DFT results

Hg3BeS4 in I-42m, (001) in-plane biaxial strain of +1% by DFT-PBEsol => calculated bandgap energy 0.44 eV
barium selenite in P2_1/m by DFT-r2SCAN => calculated bandgap energy 4.36 eV
TiSn3O8 in Immm, Dy on Sn's site, site 2b at 0 0.5 0.5 by DFT-HSE06 (remark: further charges may be stable) => ZPL of the conduction-band-to-defect transition (initial charge state 0) 3.37 eV, reorganization energy for electron capture by the q = 0 defect 1.39 eV, mean energy of the phonons coupled to electron capture by a center of charge 0 52 meV, lower bound on the Huang–Rhys factor S for electron capture in charge state 0 26.9, classical barrier height Eb for radiationless electron capture at defect charge 0 0.70 eV, free-to-bound emission peak (radiative electron capture, initial q = 0) 1.97 eV
ordered Cs0.4Li0.6I (31-1) surface in C2/m, terminated by Li over Cs, from the bulk band edges by r2SCAN+rVV10 => surface EA 1.08 eV
AuHf2Sb3 in P-4m2 by DFT-HSE06 => calculated SOC-corrected band gap 0.00 eV
Ba2As in I4/mmm by r2SCAN+rVV10 => bulk elastic modulus 29 GPa
GaPd5Se in P4/mmm by DFT-r2SCAN => colour parameter L* 82, CIELAB a* 3, CIE 1976 b* coordinate 2, C* value in CIELAB color space 3
TiVP3O12 in R3c by DFT-r2SCAN => energy spacing of the two uppermost valence bands 0.00 eV
CuS on InAs(001) by r2SCAN with HSE06 band edges (remark: this method failed its lab check) => Schottky barrier Φp 0.67 eV
CuNi5Ge2 in Pbam by DFT-r2SCAN => 3d-projected electron count per Ni site in the occupied bands 8.9, Ni 3d-band center vs. EF (occupied states) -2.17 eV, 3d-projected electron count per Cu site in the occupied bands 9.7, Cu 3d-band center vs. EF (occupied states) -3.58 eV, 4s-projected electron count per Ge site in the occupied bands 1.5, Ge 4s-band center vs. EF (occupied states) -10.01 eV
Au2Ag5 in I4/mmm, (100) in-plane biaxial strain of -2% by HISS => calculated bandgap energy 0.00 eV
H4PbNCl3 in R3, +1.12% shear deformation between [1-100] and [0001] by DFT-PBEsol => lowest zone-centre optic mode frequency (negative when imaginary) 60.53 cm^-1, average high-frequency dielectric constant 3.640, long-wavelength refractive index n∞ averaged over polarisation directions 1.908
AlInCu2Se4 in I-42m, hole-type charge carriers by r2SCAN + spin-orbit coupling (remark: The undoped crystal's own electrons and holes change the coefficient by 10 μV/K or more up to 10¹⁹ per cm³ at 600 K and up to 10¹⁹ at 900 K, and the second set's often at heavier doping and lower temperature too. Those values, of which some even have their sign reversed, hang on the gap, and on giving electrons and holes the same relaxation time. r2SCAN usually makes a gap too narrow. HSE06 gives these bands a gap of 1.14 eV) => maximum PF/τ at 300 K with a Seebeck coefficient of at least 100 μV/K in magnitude 13 ×10¹⁰ W/(m K² s)
hexagonal lanthanum bromide, electrons in the conduction band by r2SCAN + spin-orbit coupling (remark: The electrons are so heavy that they may hop rather than move in bands, which the calculation assumes) => peak thermoelectric power factor per relaxation time at 300 K 1.4 ×10¹⁰ W/(m K² s), peak thermoelectric power factor per relaxation time at 600 K 1.2 ×10¹⁰ W/(m K² s), peak thermoelectric power factor per relaxation time at 900 K 0.96 ×10¹⁰ W/(m K² s)
GeTe2O6 (010) surface in P2_1/c, terminated by O over O, TeO and Ge, from the bulk band edges by DFT-r2SCAN => VBM depth below vacuum 8.35 eV
C12H22N2O3S in Pc by r2SCAN+rVV10 => energy above the convex hull 112 meV/atom, cohesive energy (E_coh) 4.42 eV/atom, density 1.34 g/cm^3
trirutile-type Bi2MgO6 by DFT-PBEsol => V/N 12.8 Å3/atom
Pd7W in I4/mmm by DFT-r2SCAN => (ρλ)_max (worst transport axis) 13.5 ×10⁻¹⁶ Ω m²
PdPrKO3 in C2/m by DFT-r2SCAN => electron band mass 0.52 m₀
orthorhombic calcium silicon nitride, N-on-Si antisite, growth environment most conducive to this defect, lattice site 8c (0.23, 0.52, 0.81) by r2SCAN with HSE06 band edges (remark: further charges may be stable) => ΔEf(q = +1) with the Fermi energy at the VBM 5.75 eV, ΔEf(q = 0) with the Fermi energy at the VBM 7.64 eV, ΔEf(q = -1) with the Fermi energy at the VBM 9.38 eV, ΔEf(q = -2) with the Fermi energy at the VBM 11.98 eV, ΔEf(q = -3) with the Fermi energy at the VBM 15.02 eV
α-Ti2Se(100)/cubic CoSi2(111) by r2SCAN+rVV10 => work of separation W_sep 2.89 J/m2, shortest distance across the interface 2.33 angstrom, work function of the film minus that of the substrate -1.39 eV
PuMnAc2S6 in R-3 by DFT-r2SCAN => heat of formation -2.00 eV/atom
AlCu in Pnma by DFT-r2SCAN => electron–phonon coupling constant λ 0.27, percentage of the electron-phonon coupling constant λ from the three lowest branches 35 %, superconducting transition temperature 0.00 K, anisotropic Tc 0.00 K, electronic heat capacity coefficient renormalised by electron-phonon coupling 1.2 mJ/(K² mol of formula units), N_↑(EF) + N_↓(EF) 0.21 per eV per atom
Pb3MgS4 in R-3m by BEEF-vdW => calculated minimum direct energy gap 0.885 eV